Computed values

formula & space group & method & isochoric heat capacity (50 K) [J/(mol K)] & isochoric heat capacity (100 K) [J/(mol K)] & isochoric heat capacity (200 K) [J/(mol K)] & isochoric heat capacity (298 K) [J/(mol K)] & isochoric heat capacity (600 K) [J/(mol K)] & isochoric heat capacity (1000 K) [J/(mol K)] & expt. \\
\hline
EuHfS3 & Pnma, orthorhombic & DFT-r2SCAN & 38.5 & 76.0 & 106.5 & 115.5 & 122.5 & 124.0 & - \\
CuInSSe & R3m, rhombohedral & DFT-r2SCAN & 36.0 & 65.6 & 88.0 & 94.0 & 98.4 & 99.2 & - \\
MoP (molybdenum phosphide) & I4_1md, tetragonal & DFT-r2SCAN & 4.6 & 18.2 & 35.8 & 42.6 & 47.8 & 49.2 & - \\
Mo2O7Y2 & I4_1/a, tetragonal & r²SCAN+U & 31 & 88 & 172 & 214 & 256 & 267 & - \\
Cu2Mg Laves phase & - & DFT-r2SCAN & 17.4 & 45.3 & 64.8 & 70.2 & 73.5 & 74.4 & heat capacity 72 J/(mol K) (298 K) \\
AuNa2Sb & Cmcm, orthorhombic & r²SCAN+rVV10 & 49.2 & 79.2 & 93.6 & 96.8 & 99.2 & 99.6 & - \\
K3Lu(PO4)2 (potassium lutetium double phosphate) & P2_1/m, monoclinic & DFT-r2SCAN & 62 & 137 & 211 & 253 & 312 & 333 & - \\
Cu3NbSe2Te2 & Cmm2, orthorhombic & r²SCAN+rVV10 & 69.6 & 136.0 & 178.4 & 189.6 & 196.8 & 198.4 & - \\
ordered AgInTe0.5Se1.5 & C2, monoclinic & r²SCAN+rVV10 & 47.6 & 76.4 & 92.4 & 96.4 & 98.8 & 99.6 & - \\
Ba4O8RhSb & Cmmm, orthorhombic & DFT-r2SCAN & 67 & 158 & 253 & 294 & 333 & 343 & - \\
F6GaInMn & P312, trigonal & r²SCAN+U & 59.4 & 108.0 & 169.2 & 194.4 & 216.0 & 221.4 & - \\
BaBi2F12 & P-1, triclinic & r²SCAN+rVV10 & 92 & 183 & 276 & 318 & 357 & 368 & - \\
Mg3MoN4 & Pmn2_1, orthorhombic & DFT-r2SCAN & 11.2 & 44.0 & 104.0 & 140.0 & 180.0 & 192.0 & - \\
CaSnZn & P6_3mc, hexagonal & DFT-r2SCAN & 27.6 & 54.0 & 68.4 & 72.0 & 74.1 & 74.7 & - \\
kotoite (magnesium orthoborate) (Mg3(BO3)2) & - & DFT-r2SCAN & 8 & 46 & 124 & 170 & 233 & 257 & - \\
InGaSeS2 & Cmc21 & r²SCAN+rVV10 & 35.5 & 72.5 & 104.5 & 114.5 & 122.0 & 124.0 & - \\